magnesium hafnium nitride MgHf3N4 (Pm-3m) by vdW-DF3-opt1 -> E_f -1.93 eV atom⁻¹
magnesium nickel fluoride Mg2NiF6 (P42/mnm) by r2SCAN+U -> E_f -3.33 eV atom⁻¹
Hg4CdS3Se2 (I4mm) by optB88-vdW (remark: doubtful: it includes the strain energy of another functional's geometry) -> E_f -0.16 eV atom⁻¹
Mn-Co-Ni-Al compound MnCoNiAl (F-43m) by RPA@PBEsol (remark: doubtful: it includes the strain energy of another functional's geometry) -> E_f -0.38 eV atom⁻¹
zirconium vanadium tungsten nitride Zr4VWN6 (C2/m) by r2SCAN+rVV10 (remark: not the ground state) -> E_f -1.57 eV atom⁻¹
tungsten molybdenum telluride W2MoTe6 (C2/m) by vdW-DF2 -> E_f 0.07 eV atom⁻¹
Co-Au-Hg-Sn compound Co3Au3HgSn4 (C2/m) by r2SCAN meta-GGA -> E_f 0.11 eV atom⁻¹
MnPtNi2 (P4/mmm) by SevenNet-l3i5 (machine-learned potential) -> E_f -0.21 eV atom⁻¹
hafnium vanadium telluride HfV2Te4 (C2/m) by DFT (PBEsol) (remark: not the ground state) -> E_f -0.43 eV atom⁻¹
Zr-Fe-Rh compound Zr4Fe3Rh (Pmmm) by r2SCAN meta-GGA -> E_f -0.24 eV atom⁻¹
Ni-Zr-Al compound Ni2ZrAl (Fm-3m) by r2SCAN-L -> E_f -0.59 eV atom⁻¹
ZnGa2SiO6 (P-3m1) by rVV10 -> E_f -1.87 eV atom⁻¹